{"formula": "Cs2GeSbOS3I", "sg": "P2_1, #4", "xc": "r2SCAN+rVV10", "unit cell volume [Å³]": 565.2, "number of formula units Z": 2, "volume per atom [Å³]": 31.40}
{"formula": "Ti2ZrHfO8", "sg": "P1, #1", "xc": "DFT (PBEsol)", "cell volume [Å³]": 129.2, "number of atoms in the cell": 12}
{"formula": "Lu2SSe2", "sg": "Immm", "xc": "WC", "unit-cell volume [Å³]": 249.4, "number of atoms in the cell": 10}
{"formula": "GaCuMg2Se4", "sg": "I-42m, #121", "xc": "PET-OMAD-S (machine-learned potential)", "unit-cell volume (16 atoms) [Å³]": 379.6}
{"formula": "AlCdMnAgO4", "sg": "I-4, #82", "xc": "PET-OMat-S (machine-learned potential)", "cell volume (Z = 2) [Å³]": 227.1}
{"formula": "Ni3SiB2O12C2", "sg": "R-3, #148", "xc": "DFT (r2SCAN)", "cell volume (hexagonal axes) [Å³]": 508.2, "number of formula units Z": 3}
{"formula": "Cs2ZrCl6 (cesium zirconium chloride)", "sg": "Fm-3m, #225", "xc": "PET-OMAD-S+D3(BJ) (machine-learned potential)", "conventional cell volume [Å³]": 1016, "number of formula units Z": 4, "volume per atom [Å³]": 28.22}
{"formula": "ZnNiV2Ti2", "sg": "I-4m2, #119", "xc": "DFT (PBEsol)", "unit cell volume [Å³]": 330.2, "number of atoms in the cell": 24}